{"formula": "Y3ZrAl8", "sg": "P3m1, No. 156", "xc": "r2SCAN meta-GGA", "Fermi-level density of states [per eV per atom]": 0.46}
{"formula": "La3Ac", "sg": "I4/mmm, No. 139", "xc": "r2SCAN meta-GGA", "volume [Å³ per atom]": 39.2}
{"formula": "VGe2O6", "sg": "C2/c", "case": "(001) surface, 10.4 Å film", "xc": "r2SCAN meta-GGA", "electronic density of states near the Fermi level (within about 0.2 eV) [states/eV per atom]": 0.200, "spin polarization near the Fermi level [%]": 100, "maximum site-projected spin moment [μB]": 1.269}
{"formula": "NaTlInNbTe4", "sg": "I222, No. 23", "xc": "PET-OMat-S (machine-learned potential)", "lowest q = 0 optical phonon frequency ν_opt (minus sign if imaginary) [cm⁻¹]": 24.17}